DFT results

## tetragonal NbMo2CrN2 in #99, +2% (001) biaxial strain
PBEsol results
strain normal to the (001) plane: -1.217 %

## orthorhombic InAsO3 in #62
r²SCAN+rVV10 results
energy of formation: -1.58 eV per atom

## orthorhombic La2GdMg3Rh2Pt in #38
r2SCAN results
states at Fermi level with spin-orbit coupling: 0.55 per eV per atom

## Sr3CaV4O12 in P2/m
r²SCAN+U results
largest spin moment within a sphere: 0.75 μB